DFT results

Crystal & Symmetry & Case & Method & Remark & Result \\
\hline
ordered Ba0.25Sr0.75HgIn & Pm, no. 6 & lattice fixed to that of BaSr3Zn4In4 & r2SCAN & - & average nearest-neighbor distance 3.007 Å; mean first-shell distance at the Hg site 2.911 Å \\
ordered Hf0.5Zr0.5O2 & Pc, no. 7 & lanthanum-for-zirconium substitution neighboring a carbon-for-oxygen substitution, ordered arrangement of the alloy atoms & HSE06 & - & binding energy (positive = bound) for C_{O}^{+2} + La_{Zr}^{-1} ⇌ (C_{O}–La_{Zr})^{+1} 0.94 eV; binding energy (positive = bound) for C_{O}^{+1} + La_{Zr}^{-1} ⇌ (C_{O}–La_{Zr})^{0} 0.81 eV; binding energy (positive = bound) for C_{O}^{0} + La_{Zr}^{-1} ⇌ (C_{O}–La_{Zr})^{-1} 0.59 eV; binding energy (positive = bound) for C_{O}^{-2} + La_{Zr}^{-1} ⇌ (C_{O}–La_{Zr})^{-3} -0.87 eV \\
Mg2Rh & I4/mmm, no. 139 & - & r2SCAN & - & phonon energy at which the cumulative resistivity at 77 K reaches 50% of its total 12 meV \\
amorphous silicon aluminum lanthanum oxide (Al/(Si+Al+La) = 0.41, La/(Si+Al+La) = 0.05) & - & - & r2SCAN & a learned potential made the glass & formation energy -3.025 eV/atom \\